DFT results

[r²SCAN] ScNi3H (space group Pm-3m): unit cell volume = 51.25 Å³, number of formula units Z = 1, volume per atom = 10.25 Å³
[r²SCAN] Mn6AlGe (space group P4/mmm): unit cell volume = 111.4 Å³, number of atoms in the cell = 8